- HfPt<sub>7</sub> (Fm-3m): MN12-SX density of electronic states g(E) within roughly 0.2 eV on either side of the Fermi level 0.809 states/eV per atom
- TiGe<sub>2</sub>O<sub>6</sub> (P4<sub>2</sub>/mnm), (110) surface plane: DFT (r2SCAN) specific surface energy 0.91 J m-2
- ThMnFeGa<sub>2</sub> (I-4m2): DFT (r2SCAN) maximum on-site magnetic moment 3.68 Bohr magnetons, magnetization 0.15 T, unsigned degree of spin polarisation at E<sub>F</sub> 55 %, magnetic energy difference ΔE = E<sub>other</sub> − E<sub>FM</sub> (lowest-energy other order) -70 meV per magnetic atom
- Na<sub>2</sub>TlPO<sub>4</sub> (I-42m): TPSS calculated minimum direct energy gap 3.664 eV
- CsLiRu<sub>2</sub>O<sub>8</sub> (C2/m): DFT (r2SCAN) Ru local moment 0.39 Bohr magnetons
- cubic InSb(110) on a tetragonal CdZnTe<sub>2</sub>(112) [zincblende (110)] substrate, coincidence cell 2: r2SCAN+rVV10 interface separation work (W<sub>sep</sub>) 0.91 J m-2, minimum atom–atom separation across the interface 2.62 Å, dipole at the interface -0.18 eV
- La<sub>5</sub>Ni<sub>2</sub>In<sub>4</sub> (Pbam): DFT (r2SCAN) PDOS(E<sub>F</sub>) of lanthanum 5d orbitals per eV per atom of La 0.87, PDOS(E<sub>F</sub>) of lanthanum 4f orbitals per eV per atom of La 0.097, PDOS(E<sub>F</sub>) of nickel 3d orbitals per eV per atom of Ni 0.25, PDOS(E<sub>F</sub>) of indium 5s orbitals per eV per atom of In 0.028, PDOS(E<sub>F</sub>) of indium 5p orbitals per eV per atom of In 0.42
- Y2Ga4AlInN8 (Amm2): TASK calculated electronic band gap 2.29 eV